Computed values

[r²SCAN + spin-orbit coupling] 3R-tantalum carbosulfide [R-3m] (remark: The undoped crystal's own electrons and holes change the coefficient by 10 μV/K or more up to 10²¹ per cm³ at 300 K, up to 10²¹ at 600 K and up to 10²¹ at 900 K, and the second set's often at heavier doping and lower temperature too. Those values, of which some even have their sign reversed, hang on the overlap, and on giving electrons and holes the same relaxation time. r2SCAN can close a real gap): thermoelectric power of the undoped crystal parallel to the a axis at 300 K = -12 μV K⁻¹, thermoelectric power of the undoped crystal parallel to the a axis at 600 K = -20 μV K⁻¹, thermoelectric power of the undoped crystal parallel to the a axis at 900 K = -24 μV K⁻¹, c-axis Seebeck coefficient αc (undoped, T = 600 K) = 9 μV K⁻¹
[r²SCAN with HSE06 band edges] YAgMgF6 [P4_2nm], substitutional zirconium on the yttrium site, in the growth that favours it most: formation energy at the VBM for charge state +1 = -0.97 eV, formation energy at the VBM for charge state 0 = 2.95 eV, formation energy at the VBM for charge state -1 = 7.35 eV
[r²SCAN] SrAl2O(BO3)2 [R-3c]: mean atoms-in-molecules (AIM) charge on Sr = 1.69 e, mean atoms-in-molecules (AIM) charge on Al = 2.58 e, mean atoms-in-molecules (AIM) charge on B = 2.43 e, mean atoms-in-molecules (AIM) charge on O = -1.67 e
[r²SCAN+DMFT at 600 K with J = 0.6 eV and a fixed double counting, paramagnetic, with an assumed rate for phonons] PrMn2Si2 [I4/mmm], j: 0.6, double counting: fixed, bands: r2scan, kelvin: 600: DMFT resistivity in the paramagnetic state at 600 K = 211 μΩ-cm, paramagnetic-state thermoelectric power at 600 K from dynamical mean-field theory = -4 μV K⁻¹
[r²SCAN+rVV10] Cd3Te2S [Imm2]: volume per atom = 31.1 A^3/atom
[r²SCAN+rVV10] C8H8I2NO2Rh [P-1]: convex hull distance ΔE_hull = 216 meV per atom, cohesive energy of the solid = 4.76 eV atom⁻¹, crystal density = 2.72 g/cm^3, formation enthalpy with spin-orbit coupling = -0.230 eV atom⁻¹
[r²SCAN] Sc2MgIr3 [Cmmm]: occupation n_3d per Sc atom = 1.9, occupied Sc 3d band centre relative to EF = -2.71 eV, occupation n_5d per Ir atom = 8.2, occupied Ir 5d band centre relative to EF = -2.56 eV
[r²SCAN] GdNb15C16 [Im-3m]: volume per atom = 11.5 A^3/atom
[r²SCAN] BiGaO3 [Pcca], at 600 K: κ_lat = 1.7 W/(m·K), phonon thermal conductivity of the isotopically pure crystal = 1.7 W/(m·K), κph with boundary scattering for 100 nm grains = 1.6 W/(m·K), phonon thermal diffusivity Dph = 0.62 mm²/s, isochoric heat capacity per unit volume = 2.79 MJ/(m³ K), specific-heat-weighted anharmonic phonon linewidth in percent of frequency = 6.3
[r²SCAN] Ca3Zn3Te2O12 [Ia-3d]: K0 = 120 GPa
[r²SCAN] SrLaAuZn [P4mm]: hyperbolic bandwidth = 0.00 eV, interband ε2 averaged over 800–2500 nm = 40
[r²SCAN] MoNi9In2 [P4/mmm]: occupation n_4d per Mo atom = 5.3, occupied Mo 4d band centre relative to EF = -3.86 eV, occupation n_3d per Ni atom = 8.9, occupied Ni 3d band centre relative to EF = -1.99 eV, occupation n_5s per In atom = 1.3, occupied In 5s band centre relative to EF = -6.84 eV